First-principles data

1. C3H5N7O2 (space group Cc): r2SCAN+rVV10 effective mass of holes at 2° to the a-axis 3.6 m_0, effective mass of holes at 2° to the ab-plane normal 15 m_0